First-principles data

compound	space group	functional	result
Sn3AuK	I4mm	r²SCAN	Au–Sn nearest-neighbor distance 2.72 Å; K–Sn nearest-neighbor distance 3.69 Å
lithium hydrogen tartrate	P21	r²SCAN+rVV10	H–O nearest-neighbor distance 0.98 Å; H–C nearest-neighbor distance 1.09 Å; C–O nearest-neighbor distance 1.22 Å; Li–O nearest-neighbor distance 1.91 Å
TiCr2La2BaO9	Cmmm	r²SCAN+U	Cr–O nearest-neighbor distance 1.95 Å; Ti–O nearest-neighbor distance 1.95 Å; La–O nearest-neighbor distance 2.57 Å; Ba–O nearest-neighbor distance 2.79 Å
Ga2In2Ca3	C2/m	r²SCAN	nearest-neighbour Ga–Ga distance 2.45 Å; In–Ga nearest-neighbor distance 2.73 Å; Ca–Ga nearest-neighbor distance 3.16 Å
Pd3MgSc2	P4/mmm	r²SCAN	Mg–Pd nearest-neighbor distance 2.80 Å; Sc–Pd nearest-neighbor distance 2.81 Å
Ni14CoMo	Amm2	r²SCAN	Co–Ni nearest-neighbor distance 2.46 Å; nearest-neighbour Ni–Ni distance 2.46 Å; Mo–Ni nearest-neighbor distance 2.48 Å
Sn6MgCa	P4/mmm	r²SCAN	Mg–Sn nearest-neighbor distance 3.27 Å; nearest-neighbour Sn–Sn distance 3.27 Å; Ca–Sn nearest-neighbor distance 3.33 Å
TiRhPtAl	I-4m2	r²SCAN	Rh–Al nearest-neighbor distance 2.69 Å; Ti–Pt nearest-neighbor distance 2.69 Å; Ti–Rh nearest-neighbor distance 2.69 Å